[rVV10] C6H10Br2N2Pt (P21/c): me* = 4.05 m0
[r2SCAN with HSE06 band edges] CuPt-ordered Ga2AsP (R3m), C on As's site: (0/1-) thermodynamic transition level above the valence band edge = 0.04 eV, (0/1-) thermodynamic transition level below the conduction band edge = 1.81 eV
[DFT (r2SCAN)] Zr3Cu2Al7 (R-3m): E_form = -0.5 eV per atom
[r2SCAN+SOC] BaAl2PtAu (I4mm): E_form = -0.8 eV per atom
[r2SCAN+rVV10] Cs5RbIn2Bi2As2 (Cm): net spin moment = 0.0 μB per atom
[r2SCAN+rVV10] RbNa2Te2 (P21/m): real permittivity ε′ at 633 nm = 4.4, absorptive part ε2 of the complex permittivity for 633 nm light = 0.20
[r2SCAN+rVV10] a-TiO2-WO3-Nb2O5 (23.4 mol% WO3 and 6.4 mol% Nb2O5, balance TiO2) (remark: a learned potential made the glass): average Nb Born effective charge Z* = 6.36 e, average O Born effective charge Z* = -2.51 e, average Ti Born effective charge Z* = 5.38 e, average W Born effective charge Z* = 6.37 e
[r2SCAN shifted to the HSE06 gap] SrIn2SnO6 (R3): photon energy at which the direct absorption coefficient reaches 1 μm⁻¹ = 3.48 eV, calculated blueshift of the absorption onset from the bandgap = 0.46 eV, photon energy at which the direct absorption coefficient reaches 10 μm⁻¹ = 4.17 eV, direct contribution to the absorption coefficient at 589 nm = 0.00 per μm, ideal solar cell efficiency η (thickness L = 0.5 μm, direct absorption) = 1.5 %
[LAK] GdRh2Si2 (I4/mmm): E_form = -1.1 eV per atom
[TM] BPSe4 (I-4), neutral Se-on-B antisite, 30-atom cell, chemical potentials of the pure elements (remark: doubtful: it includes the strain energy of another functional's geometry): E_f = 2.5 eV
[r2SCAN+rVV10] hexagonal MoS2 (0001)/hexagonal MoTe2 (0001) stack: work of separation = 0.33 J/m^2, minimum interfacial distance = 3.64 Å, interface dipole (ID) = 0.10 eV
[HSE06 with spin–orbit coupling] SrBiO3 (C2/m): intrinsic Seebeck coefficient at 600 K with DOS scattering = -786 μV/K, intrinsic Seebeck coefficient at 900 K with DOS scattering = -521 μV/K